DFT results

| compound | symmetry | functional | result |
|---|---|---|---|
| Fe<sub>3</sub>Ge (iron germanide) | Fm-3m | PET-OMat-S (machine-learned potential) | conventional cell volume 185.1 Å³; number of atoms in the cell 16 |
| K<sub>2</sub>ZnMnF<sub>6</sub> (potassium zinc manganese fluoride) | P4/mmm | r²SCAN+U | conventional cell volume (10 atoms) 140.2 Å³ |
| PdPt2S6 | P-31m | r²SCAN+rVV10 | conventional cell volume 166.2 Å³; number of atoms in the cell 9; volume per atom 18.47 Å³ |
| CaMg<sub>2</sub>S<sub>3</sub> (calcium magnesium sulfide) | C2/c | HSE06 hybrid DFT | conventional cell volume (24 atoms) 466.0 Å³ |
| ThCr2Si2-type Rh<sub>2</sub>BaAs<sub>2</sub> | I4/mmm | r2SCAN meta-GGA | conventional cell volume (Z = 2) 214.1 Å³; volume per atom 21.41 Å³ |
| MgYPdGa intermetallic | F-43m | PET-MAD-S 1.6 (machine-learned potential) | conventional cell volume (16 atoms) 311.0 Å³ |
| ordered Cs<sub>0.5</sub>Na<sub>0.5</sub>PbBr<sub>3</sub> | P4/mmm | DFT (PBEsol) | conventional cell volume 402.5 Å³; number of atoms in the cell 10 |
| V3Co2NiSi3 | P3m1 | r2SCAN meta-GGA | conventional cell volume 119.9 Å³; number of atoms in the cell 9 |